First-principles data

monoclinic C15H13FN2O (P2_1, no. 4) was studied in r2SCAN+rVV10, where its NN H–N separation equals 1.02 angstrom, its NN C–H separation equals 1.08 angstrom, its NN C–O separation equals 1.24 angstrom, its NN C–N separation equals 1.28 angstrom, its NN C–F separation equals 1.35 angstrom and its shortest C–C bond length equals 1.38 angstrom.